MACE-MPA-0 (machine-learned potential) gives Cu$_2$Ni$_3$Sn$_2$ intermetallic in Cm a unit-cell volume (Z = 2) of 218.4 Å³ and a volume per atom of 15.60 Å³.